Computed values

formula & space group & functional & result \\
\hline
AlTi4Ge2AsO16 & Pmma & r2SCAN+rVV10 & cell volume V 469.0 Å³; number of formula units Z 2 \\
Al$_2$CuAg$_2$ & I4/mmm & SevenNet-0 (machine-learned potential) & cell volume 158.1 Å³; number of atoms in the cell 10 \\
Sn$_2$In$_2$O$_7$ & C2/m & r2SCAN & cell volume V (Z = 2) 328.8 Å³; volume per atom 14.94 Å³ \\
Ag$_2$SiS$_2$Te & Imm2 & PET-OMat-S (machine-learned potential) & volume of the unit cell (Z = 2) 299.5 Å³ \\
Ga$_3$PAsSb & P3m1 & PBEsol & volume of the conventional unit cell 568.5 Å³; number of atoms in the cell 24 \\
PdTeCl & Pmmn & HSEsol & volume of the unit cell (12 atoms) 318.8 Å³ \\
Pt$_4$Ba$_2$AsP & F222 & HSE06 & volume of the unit cell 863.7 Å³; number of atoms in the cell 32 \\
In$_2$ScY$_3$N$_6$ & Pmmm & PET-MAD-S 1.6 (machine-learned potential) & volume of the unit cell 162.3 Å³; number of atoms in the cell 12 \\
HgF2 & Fm-3m & r2SCAN & unit cell volume (Z = 4) 170.8 Å³ \\
Pd$_2$PuLaAs$_2$O$_2$ & P4mm & r2SCAN & cell volume (Z = 1) 143.4 Å³ \\
K2HgTe & Fm-3m & LDA & cell volume V (Z = 4) 500.3 Å³ \\
Ti$_2$NaBrCl$_8$ & P2$_1$/m & r2SCAN+U+rVV10 & conventional cell volume 604.3 Å³; number of formula units Z 2 \\